- ZrCuGeSb [P4/nmm]: r²SCAN mean Bader basin volume (Zr) 15.0 Å³, mean Bader basin volume (Cu) 13.8 Å³, mean Bader basin volume (Ge) 20.7 Å³, mean Bader basin volume (Sb) 25.6 Å³